Calculated properties

formula & symmetry & method & remark & result \\
\hline
monoclinic Ga$_{2}$AlAsSe$_{3}$ & Cm & HSEsol & - & unit-cell volume 334.2 Å³; number of atoms in the cell 14 \\
tetragonal BaCo$_{2}$B$_{2}$ & I4/mmm & r2SCAN meta-GGA & - & cell volume 149.2 Å³; number of formula units Z 2 \\
triclinic BiAuO$_{2}$ & P$\bar{1}$ & r2SCANh & - & unit cell volume (8 atoms) 152.6 Å³ \\
monoclinic Ga$_{2}$Te$_{4}$S & C2/m & r2SCAN+D3(BJ) & - & volume of the unit cell (Z = 2) 415.3 Å³ \\
tetragonal Cr$_{2}$SeO$_{6}$ & P4$_{2}$/mnm & PBE+U & - & unit cell volume (Z = 2) 182.9 Å³; volume per atom 10.16 Å³ \\
Bi7OsSb24S48 & P1 & r2SCAN+rVV10 & - & volume of the unit cell 1986 Å³; number of atoms in the cell 80; volume per atom 24.83 Å³ \\
tetragonal Mg$_{5}$Au$_{4}$Ge & P4/mmm & r2SCAN meta-GGA & - & conventional cell volume (Z = 1) 177.9 Å³ \\
Cd3TeS2 & Cmc21 & DFT (PBEsol) & - & cell volume V (24 atoms) 662.2 Å³ \\
InSn7As2 & P1 & r2SCAN+rVV10 & - & unit cell volume (10 atoms) 329.7 Å³; volume per atom 32.97 Å³ \\
trigonal TlHgCrF$_{6}$ & P312 & r2SCAN+U & - & cell volume V (Z = 1) 161.7 Å³ \\
tetragonal TiTa$_{2}$W & P4/mmm & HISS+SOC & - & volume of the unit cell (Z = 1) 69.12 Å³ \\
monoclinic Zn$_{2}$PbAs & Pm & MACE-MPA-0 (machine-learned potential) & doubtful & unit cell volume 87.92 Å³; number of formula units Z 1; volume per atom 21.98 Å³ \\
rhombohedral ScAlPAs & R3m & PET-MAD-S 1.6 (machine-learned potential) & - & volume of the conventional unit cell (hexagonal axes, Z = 6) 587.9 Å³ \\
rhombohedral HfSc$_{3}$Ru$_{6}$Ni$_{2}$ & R3m & DFT (PBEsol) & - & volume of the unit cell (hexagonal axes, Z = 3) 546.8 Å³ \\
tetragonal KNa$_{2}$SbO$_{4}$ & I$\bar{4}$2m & DFT (PBEsol) & - & cell volume V (Z = 2) 261.8 Å³; volume per atom 16.36 Å³ \\
monoclinic Mg$_{5}$Fe$_{3}$H$_{20}$ & Cm & r2SCAN meta-GGA & - & unit-cell volume (56 atoms) 397.0 Å³; volume per atom 7.090 Å³ \\